DFT results

Zn4KSb3O12 (R3) by DFT (r2SCAN) → calculated density 5.69 g/cm³, ΔE vs. competing phases -17 meV atom⁻¹, atomisation energy per atom 4.10 eV per atom